Computed values

| Formula | Symmetry | Case | measured | Method | Remark | Result |
|---|---|---|---|---|---|---|
| Ga2Li | Fm-3m, cubic | - | - | r2SCAN | - | heat of formation 0.01 eV atom⁻¹ |
| InAlSb2 | P-4m2 | -2.25% biaxial strain in the (001) plane | - | LDA | - | E_strain 7.622 meV per atom; mean in-plane stress σ_∥ (positive = tensile) -1.788 GPa |
| vacancy-ordered double perovskite Br6Cs2Ru | - | - | - | r2SCAN+rVV10 | - | density 4.76 g/cm³; energy relative to competing phases -60 meV per atom; cohesive energy E_c 3.12 eV atom⁻¹ |
| FeAuS2 | I-42d | - | - | r2SCAN | - | density 6.48 g/cm³; energy relative to competing phases 101 meV per atom; cohesive energy E_c 3.79 eV atom⁻¹ |
| AcN3Pa | Pc, monoclinic | - | - | the learned potential PET-MAD, at its own relaxed structure and not DFT's | - | equilibrium volume predicted by a machine-learned interatomic potential 15.79 Å³ per atom; formation energy ΔE_f with structures relaxed and evaluated by a machine-learned interatomic potential -1.602 eV atom⁻¹; MLIP energy above competing phases (MLIP-relaxed structures) 122 meV per atom |
| IrO4Ti | Cmmm, orthorhombic | Al on the Ir site (Al_Ir), on 1 of 4 sublattice sites | - | PET-OMAD-S (machine-learned potential) | - | substitutional energy -5.69 eV |
| KCoO2 | Pca21 | - | KCoO2 (tetragonal, P4/nmm): density 3.65 g/cm³ (powder, directly measured, not X-ray density) | r2SCAN+U | - | density 3.47 g/cm³ |
| B2Be2La | I4/mmm, tetragonal | - | - | r2SCAN | - | heat of formation -0.05 eV atom⁻¹ |
| F4KLu | Pmma, orthorhombic | - | - | r2SCAN | - | calculated smallest direct band-gap energy E_g,dir 6.26 eV |
| Au2GeSc2Sn | P-4m2, tetragonal | - | - | PBEsol | - | volume 21.0 Å³ per atom |
| Al2Ga3As5 | Cm | Ti substituting for Al (site 2 of 2), 1 in 6 | - | PBE | doubtful: the moment doesn't fit the electron count, so bands are partly filled on this k-mesh | total spin magnetic moment of the cell 0.892 μ_B; maximum spin magnetic moment on a single atom 0.607 μ_B |
| KSbO3 | I213 | - | - | r2SCAN | - | heat of formation -1.66 eV atom⁻¹ |
| Ni4PtTh | Cmmm, orthorhombic | - | - | r2SCAN | - | density 12.53 g/cm³; energy relative to competing phases -29 meV per atom; cohesive energy E_c 5.59 eV atom⁻¹; density of states at the Fermi level 0.73 per eV per atom |
| AgAlSiS4 | I-4 | - | - | PBE | - | heat of formation -0.71 eV atom⁻¹ |
| PtSiZr | F-43m, cubic | biaxial ε_∥ = -1%, (001) plane | - | LDA | - | calculated band-gap energy 1.40 eV |
| BeLiP | P63mc, hexagonal | - | BeLiP (anti-PbFCl type, P4/nmm): density 1.98 g/cm³ | r2SCAN+rVV10 | - | density 2.17 g/cm³; energy relative to competing phases 39 meV per atom; cohesive energy E_c 3.65 eV atom⁻¹ |